1. rhombohedral In<sub>5</sub>Cl<sub>9</sub> (10-11) covered by hexagonal HfB<sub>2</sub> (10-11): r²SCAN+rVV10 with HSE06 band edges (remark: this method failed a lab check: a barrier's change between two metals on one substrate) electron barrier 1.17 eV, hole barrier 2.51 eV
2. Ru<sub>2</sub>BeSi in Fm-3m, no. 225, spin-orbit: if heavy: isotropic Eliashberg theory in r²SCAN superconducting temperature by isotropic Eliashberg theory in r2SCAN, with any correction for spin-orbit coupling 0.9 K
3. K<sub>4</sub>Tc<sub>2</sub>OCl<sub>10</sub> in I4/mmm, no. 139: r²SCAN+rVV10 shifted to the HSE06 gap refractive index at long wavelengths 1.91, electronic permittivity 3.63, refractive index at 589 nm 1.99, birefringence at long wavelengths 0.159, birefringence at 589 nm 0.242, Abbe number 12
4. LiNpO<sub>2</sub>(AsO<sub>4</sub>) in P-1, no. 2: r²SCAN+U magnetic moment 0.11 μB per atom
5. PdPtS<sub>2</sub> in Pmmm, no. 47, hole-type charge carriers: HSE06 with spin–orbit coupling highest power factor over relaxation time (with a coefficient of at least 100 microvolt per K, 300 K) 19 ×10¹⁰ W/(m K² s)
6. CuMoO<sub>4</sub>-III in P-1, no. 2, Cu 2p core level, reference: copper, in space group 225: r2SCAN (remark: Divalent Cu's line probably comes out about 2 eV too low, so even the shift's sign may be wrong) initial state part of the shift -0.69 eV
7. HfW2N4 in Pbcn, (100) surface: r2SCAN surface energy 2.59 J/m²
8. Ti<sub>2</sub>InN in R-3m, no. 166: r2SCAN root-mean-square Fermi velocity 3.21 10⁵ m/s, plasma frequency along a 3.26 eV, plasma frequency along b 3.26 eV, plasma frequency along c 3.58 eV, ratio of the highest to the lowest plasma frequency 1.10
9. NaCeP<sub>2</sub>O<sub>7</sub> in Pnma, no. 62: HSE06 calculated least direct gap 4.72 eV
10. Y<sub>2</sub>Pd<sub>2</sub>In in P4/mbm, no. 127: r2SCAN nearest neighbours (Pd–Pd) 2.78 Å, nearest neighbours (Y–Pd) 2.84 Å, nearest neighbours (Pd–In) 3.04 Å
11. Mn<sub>2</sub>MoGe in I4/mmm, no. 139: r2SCAN largest spin moment within a sphere 3.45 μB
12. MnNi2Ir in P4/mmm: r2SCAN field gradient's asymmetry (Mn) 0.00, field gradient Vzz (Ni) -1.71 ×10²¹ V/m², field gradient's asymmetry (Ni) 0.01